Calculated properties

Task: estimate the DFT (r2SCAN) result for Ba<sub>5</sub>Sr<sub>4</sub>In<sub>4</sub> (#87).
Answer: energy above the convex hull 21 meV per atom, E<sub>coh</sub> 2.47 eV/atom, N(E<sub>F</sub>) 1.02 per eV per atom, bare Sommerfeld coefficient 31.2 mJ/(mol K²) and D<sub>calc</sub> 4.39 g/cc

Task: estimate the DFT (r2SCAN) result for MoPd<sub>4</sub>Pt<sub>5</sub> (#123).
Answer: energy above the convex hull 25 meV per atom, E<sub>coh</sub> 5.18 eV/atom, N(E<sub>F</sub>) 1.34 per eV per atom, bare Sommerfeld coefficient 31.7 mJ/(mol K²), D<sub>calc</sub> 16.48 g/cc and formation enthalpy with spin-orbit coupling -0.135 eV/atom

Q: What does DFT (r2SCAN) give for Mg<sub>2</sub>PtCu<sub>3</sub> (#166)?
A: The energy above the convex hull is 0.0 meV per atom, the E<sub>coh</sub> is 3.84 eV/atom, the N(E<sub>F</sub>) is 0.26 per eV per atom, the bare Sommerfeld coefficient is 3.66 mJ/(mol K²), the D<sub>calc</sub> is 8.20 g/cc and the formation enthalpy with spin-orbit coupling is -0.374 eV/atom.

Task: estimate the DFT (r2SCAN) result for YMgGe (#139).
Answer: energy above the convex hull 0.0 meV per atom, E<sub>coh</sub> 3.99 eV/atom, N(E<sub>F</sub>) 0.33 per eV per atom, bare Sommerfeld coefficient 2.37 mJ/(mol K²) and D<sub>calc</sub> 4.63 g/cc

Q: What does DFT (r2SCAN) give for NdCo2As2 (I4/mmm)?
A: The energy above the convex hull is 65 meV per atom, the N(E<sub>F</sub>) is 0.38 per eV per atom, the bare Sommerfeld coefficient is 4.55 mJ/(mol K²), the D<sub>calc</sub> is 8.29 g/cc and the non-4f contribution to the total magnetic moment is 1.86 μB per formula unit.

Task: estimate the DFT (r2SCAN) result for ZrNiC (P-62m).
Answer: energy above the convex hull 327 meV per atom, E<sub>coh</sub> 6.33 eV/atom, N(E<sub>F</sub>) 0.19 per eV per atom, bare Sommerfeld coefficient 1.38 mJ/(mol K²) and D<sub>calc</sub> 7.84 g/cc

Task: estimate the DFT (r2SCAN) result for Ti6CoZn5 (Immm).
Answer: energy above the convex hull 41 meV per atom, E<sub>coh</sub> 3.59 eV/atom, N(E<sub>F</sub>) 0.42 per eV per atom, bare Sommerfeld coefficient 11.9 mJ/(mol K²) and D<sub>calc</sub> 6.21 g/cc

Task: estimate the DFT (r2SCAN) result for NiTi<sub>2</sub>S<sub>4</sub> (#227).
Answer: energy above the convex hull 0.0 meV per atom, E<sub>coh</sub> 5.03 eV/atom, N(E<sub>F</sub>) 0.25 per eV per atom, bare Sommerfeld coefficient 4.13 mJ/(mol K²) and D<sub>calc</sub> 3.92 g/cc